First-principles data

compound  symmetry  functional  remark  result
ordered Y₂S₂.₅Te₀.₅  C2/m, No. 12  PET-OMAD-S (machine-learned potential)  -  cell volume (20 atoms) 528.9 Å³; volume per atom 26.44 Å³
SnSiO4  I41md  PBEsol  -  conventional cell volume 240.9 Å³; number of formula units Z 4
CoV₂O₄(OH)  Cc, No. 9  r2SCAN  -  volume of the conventional unit cell (Z = 4) 338.8 Å³
SrO (strontia)  Pm3̄m, No. 221  rigid-ion Morse (force field)  -  cell volume V 29.76 Å³; number of formula units Z 1
AgCu₄  C2/m, No. 12  EAM (force field)  -  volume of the unit cell 130.4 Å³; number of atoms in the cell 10
Rh₂PbP₂  I4/mmm, No. 139  r2SCAN  -  unit cell volume (10 atoms) 185.3 Å³; volume per atom 18.53 Å³
TiNiGe  Pnma, No. 62  LDA  -  cell volume V (Z = 4) 157.2 Å³; volume per atom 13.10 Å³
KSi18As6  P-31m  r2SCAN  -  unit-cell volume (Z = 1) 601.0 Å³
Hg2SnSe4  I-4  r2SCAN+rVV10  -  cell volume 393.7 Å³; number of formula units Z 2
MnNi3S4  P-43m  PBEsol  -  volume of the unit cell 130.2 Å³; number of formula units Z 1
In₄GaP₅  Imm2, No. 44  PET-OMat-S (machine-learned potential)  -  cell volume 504.7 Å³; number of formula units Z 2
CdSe  I-43m  r2SCAN  -  volume of the conventional unit cell (16 atoms) 590.3 Å³
wurtzite boron monophosphide  -  HSE06  -  unit cell volume (4 atoms) 46.32 Å³
Al₃N₂As  P3m1, No. 156  LDA  -  volume of the unit cell (Z = 1) 80.01 Å³; volume per atom 13.34 Å³
Pb2SnTiO6  Amm2  WC  -  unit cell volume (Z = 2) 265.6 Å³
TlBaPuCl₆  P3̄1c, No. 163  r2SCAN+rVV10  -  volume of the conventional unit cell (18 atoms) 618.3 Å³; volume per atom 34.35 Å³
ordered Cd₀.₇₅Zn₀.₂₅Se  P2₁, No. 4  PBE  -  unit-cell volume 444.6 Å³; number of atoms in the cell 16; volume per atom 27.79 Å³
CaAu  Pnma, No. 62  r2SCAN  -  conventional cell volume (Z = 4) 200.8 Å³; volume per atom 25.10 Å³
MoPt2Pd2  C2/m  PBEsol  -  cell volume (Z = 2) 147.0 Å³
paraelectric antimony sulfide iodide  -  r2SCAN+rVV10  -  unit-cell volume (12 atoms) 360.8 Å³
rock salt hafnium monocarbide  Fm3̄m, No. 225  PBEsol  -  unit cell volume (Z = 4) 97.76 Å³
In₂W₂O₇  P2₁/c, No. 14  r2SCAN+U+rVV10  -  cell volume 328.7 Å³; number of formula units Z 2
Ga3Al2P5  R3m  r2SCAN+D4  -  unit cell volume (hexagonal axes) 603.9 Å³; number of formula units Z 3
IrAuCu₂  R3m, No. 160  HSE06  -  volume of the unit cell (hexagonal axes, 12 atoms) 168.3 Å³
Cr3Si-type Nb₃Sb  -  r2SCAN  -  unit cell volume 147.2 Å³; number of atoms in the cell 8
C (carbon)  Fd3̄m, No. 227  PBE  -  unit-cell volume 45.77 Å³; number of atoms in the cell 8
Al₂AsBi  R3m, No. 160  PBE  -  unit cell volume (hexagonal axes, 12 atoms) 337.3 Å³; volume per atom 28.10 Å³
Zn2CrWO6  P21/c  r2SCAN+U  -  unit cell volume 203.0 Å³; number of formula units Z 2
Mg₄CuGa  I422, No. 97  PBEsol  -  cell volume V (Z = 2) 225.2 Å³; volume per atom 18.76 Å³
LaTh2SbTe2  P-3m1  r2SCAN+rVV10  -  volume of the unit cell 193.9 Å³; number of atoms in the cell 6
Cu₂Ag₃  P4/nmm, No. 129  r2SCAN  -  unit cell volume (Z = 2) 149.6 Å³
MgSnF6  R-3  PBEsol+D3  doubtful: it relaxed to a cell whose proportions differ from the given one's by over 8%  volume of the conventional unit cell (hexagonal axes, Z = 3) 304.2 Å³